Calculated properties

crystal, symmetry, method, formation energy [eV per atom]
monoclinic O8RbS2Sc, C2/m, r2SCAN, -2.22